{"compound": "TlGaNpBr₆ (thallium gallium neptunium bromide)", "space_group": "P4₂nm", "method": "r²SCAN+U", "sizes of spin moments (with spin-orbit coupling, Np) [μB]": 2.85}